DFT results

| Crystal | Space group | Theory | Result |
|---|---|---|---|
| LuC2 | C2/m | DFT (r2SCAN) | cell volume (Z = 4) 146.8 Å³; volume per atom 12.23 Å³ |
| Ga3B3As4Sb2 | P3m1 | hybrid DFT (HSE06) | volume of the unit cell 235.3 Å³; number of formula units Z 1 |
| NaGeTaO5 | C2/c | DFT (PBEsol) | unit cell volume 413.6 Å³; number of atoms in the cell 32 |
| Co4 Ge6 V1 | I-42m | DFT (PBEsol) | cell volume 312.4 Å³; number of formula units Z 2 |
| CuMn2NbO6 | R3 | r2SCAN+rVV10 | unit cell volume (hexagonal axes) 319.7 Å³; number of formula units Z 3 |
| Fe1 Se3 U1 | Cmcm | DFT (PBEsol) | cell volume V (20 atoms) 365.3 Å³ |
| Hf1 S2 Se4 Ti1 Zr1 | Cm | optPBE-vdW | unit-cell volume 438.7 Å³; number of formula units Z 2; volume per atom 24.37 Å³ |
| 2H-CuGaO$_{2}$ | - | DFT (PBE) | conventional cell volume (Z = 2) 91.47 Å³; volume per atom 11.43 Å³ |
| Ge1 Si1 | Pmna | PW91 | unit-cell volume (8 atoms) 176.9 Å³ |
| TiWCP | R3m | DFT (r2SCAN) | conventional cell volume (hexagonal axes, 12 atoms) 152.8 Å³ |
| Al1 In4 Ti5 | P4/mmm | DFT (r2SCAN) | volume of the conventional unit cell 183.5 Å³; number of formula units Z 1 |
| Au2 K1 P1 Se4 | I222 | DFT (r2SCAN) | volume of the unit cell 455.8 Å³; number of formula units Z 2; volume per atom 28.49 Å³ |